First-principles data

At the r2SCAN+rVV10 level, RbLaUS4 [Imma] shows a separation of the two highest valence bands in the VBM spin channel of 0.12 eV. According to r2SCAN+rVV10 shifted to the HSE06 gap, Tl2SeBr6 [I4/m] has a long-wavelength index of refraction of 2.58, a high-frequency dielectric constant of 6.66, an index of refraction n for 589 nm light of 2.93, a long-wavelength Δn of 0.002, a birefringence at 589 nm of 0.011 and a direct-transition absorption onset at α = 1 × 10⁴ cm⁻¹ of 2.62 eV. At the r2SCAN+rVV10 level, NaCu2ZrCl8 [P-1] shows a me* of 5.20 m_0. According to r2SCAN+rVV10, Y8Ge3Te4Se [R-3m] has a theoretical electronic band gap of 0.00 eV.